Calculated properties

| Crystal | Symmetry | Theory | Result |
|---|---|---|---|
| ordered Ga₀.₅Al₀.₅P | P-4m2 | DFT (PBE) | unit cell volume (4 atoms) 83.91 Å³ |
| Sb₄AlN₅ | I-4m2 | r2SCAN meta-GGA | cell volume V 336.8 Å³; number of formula units Z 2 |
| GeSiB5 | Cm | r2SCAN+rVV10 | cell volume V (28 atoms) 300.4 Å³ |
| α″-Cd₃As₂ | P4₂/nmc | r2SCAN+rVV10 | cell volume V 1022 Å³; number of formula units Z 8; volume per atom 25.56 Å³ |
| InAuZr | F-43m | SCAN | unit cell volume 264.8 Å³; number of atoms in the cell 12 |
| IrNiGe | P63/mmc | PET-OMat-S (machine-learned potential) | conventional cell volume (6 atoms) 81.90 Å³ |
| VTi₃Ge₄Si₄ | Imm2 | DFT (PBE) | volume of the conventional unit cell (Z = 2) 359.3 Å³ |
| ScHOSe | P2₁/m | r2SCAN meta-GGA | unit cell volume (8 atoms) 115.1 Å³ |
| SrSnS3 | Pnma | PET-OMAD-S (machine-learned potential) | unit cell volume (Z = 4) 465.4 Å³ |
| HfZrO4 | Cmmm | DFT (PBEsol) | volume of the conventional unit cell (12 atoms) 150.4 Å³ |
| AlB₃N₄ | P-43m | PET-MAD-S 1.6 (machine-learned potential) | unit cell volume (Z = 1) 55.75 Å³ |
| VSn3S8 | R-3m | DFT (PBE) | cell volume (hexagonal axes, Z = 3) 841.2 Å³ |
| Ir₆Fe₁₁La₂ | R-3m | r2SCAN meta-GGA | cell volume (hexagonal axes, 57 atoms) 887.5 Å³; volume per atom 15.57 Å³ |
| ordered Ga₀.₅Al₀.₅As₀.₅Sb₀.₅ | Pmm2 | DFT-LDA | conventional cell volume 100.5 Å³; number of atoms in the cell 4 |
| NiZnSi₂O₆ | Pbca | r2SCAN+U | unit cell volume 856.0 Å³; number of atoms in the cell 80 |
| Bi12ZnO20 | I23 | r2SCAN+rVV10 | volume of the conventional unit cell 1004 Å³; number of atoms in the cell 66; volume per atom 15.21 Å³ |
| BaLiBi | P63/mmc | DFT (PBEsol) | cell volume V 192.6 Å³; number of formula units Z 2 |
| La₃Ca₃Sb₄ | Pmc2₁ | r2SCAN meta-GGA | unit cell volume (20 atoms) 688.0 Å³ |
| Mo₂SiP | P4mm | r2SCAN-L | unit cell volume (4 atoms) 55.96 Å³ |
| DySb | Pm-3m | r2SCAN+rVV10 | unit cell volume (2 atoms) 53.42 Å³ |
| MnRb₃O₃ | P2₁/c | PBE+U | cell volume V (28 atoms) 601.4 Å³ |
| VRb₆Cs₂O₆ | P6₃cm | PBE+U | volume of the unit cell (Z = 2) 912.6 Å³; volume per atom 30.42 Å³ |
| Sr₃N₂ | P-3m1 | HSE06 hybrid DFT | cell volume V (Z = 1) 122.2 Å³ |
| MoWSe4 | P-6m2 | rVV10 | unit cell volume 128.1 Å³; number of formula units Z 1 |